[r²SCAN] VFeCo in I4mm: wavelength of the reflectance dip = 530 nm, reflectance R(λ_dip) = 51 %
[r²SCAN] NiCoZrHf in F4̄3m: wavelength of the reflectance dip = 450 nm, reflectance R(λ_dip) = 42 %
[r2SCAN+rVV10] La₆Sb₃AsP₂ in C2/m: wavelength of the reflectance dip = 560 nm, reflectance R(λ_dip) = 30 %
[r²SCAN] PtNi₂La in R3̄m: wavelength of the reflectance dip = 500 nm, reflectance R(λ_dip) = 47 %
[r²SCAN] In₂ZnCu₅ in P4/mmm: wavelength of the reflectance dip = 660 nm, reflectance R(λ_dip) = 44 %
[r²SCAN] Al₁₂Ni₇La₂ in P6̄: wavelength of the reflectance dip = 560 nm, reflectance R(λ_dip) = 50 %
[r²SCAN] Al₄GaIrY in P4/mmm: wavelength of the reflectance dip = 410 nm, reflectance R(λ_dip) = 44 %
[r²SCAN] Al₂Pd₅Sc in I4/mmm: wavelength of the reflectance dip = 670 nm, reflectance R(λ_dip) = 48 %
[r²SCAN] CuRh₂Mo in I4/mmm: wavelength of the reflectance dip = 610 nm, reflectance R(λ_dip) = 59 %
[r2SCAN+rVV10] HgAg₂GeTe₄ in I4̄2m: wavelength of the reflectance dip = 580 nm, reflectance R(λ_dip) = 28 %
[r2SCAN+rVV10] rock-salt YTe in Fm-3m: wavelength of the reflectance dip = 470 nm, reflectance R(λ_dip) = 8 %
[r²SCAN] AlMn₅Cr₄ in P4/mmm: wavelength of the reflectance dip = 600 nm, reflectance R(λ_dip) = 41 %
[r²SCAN] Ca2ScAg2 in P4/mbm: wavelength of the reflectance dip = 690 nm, reflectance R(λ_dip) = 63 %
[r²SCAN] Ru₃MgSc₄ in P4/mmm: wavelength of the reflectance dip = 450 nm, reflectance R(λ_dip) = 41 %
[r²SCAN] Zn₃MgBa in P4₂/mmc: wavelength of the reflectance dip = 740 nm, reflectance R(λ_dip) = 58 %
[r²SCAN] Pd₄Y₃Si₄ in Immm: wavelength of the reflectance dip = 410 nm, reflectance R(λ_dip) = 29 %
[r²SCAN] Mg2HfZr2 in I4/mmm: wavelength of the reflectance dip = 430 nm, reflectance R(λ_dip) = 56 %
[r²SCAN] BiPdRhSc in F4̄3m: wavelength of the reflectance dip = 620 nm, reflectance R(λ_dip) = 42 %
[r²SCAN] ZrHfS in P3m1: wavelength of the reflectance dip = 440 nm, reflectance R(λ_dip) = 44 %
[r²SCAN] Ir₂ThGe₂ in P4/nmm: wavelength of the reflectance dip = 550 nm, reflectance R(λ_dip) = 43 %
[r²SCAN] Cu₂PS₃ in Imm2: wavelength of the reflectance dip = 550 nm, reflectance R(λ_dip) = 26 %
[r²SCAN] AuHf₄C₂Sb in P6̄m2: wavelength of the reflectance dip = 400 nm, reflectance R(λ_dip) = 38 %
[r²SCAN] SnZn₂Mg₅ in I4/mcm: wavelength of the reflectance dip = 470 nm, reflectance R(λ_dip) = 74 %
[r²SCAN] AlCa₂Si₃ in Imm2: wavelength of the reflectance dip = 510 nm, reflectance R(λ_dip) = 37 %